Si: the Si(001) surface with 3 O added, structure 6262d9 by PBEsol → net change in energy since the start -4.78 eV